DFT results

CaBi2S3Br2 in R-3m, #166 | r2SCAN+rVV10 | magnetization M 0.00 μB/atom
BiFeO4 in P2_12_12, #18 | r2SCAN+U | ΔHf -1.26 eV per atom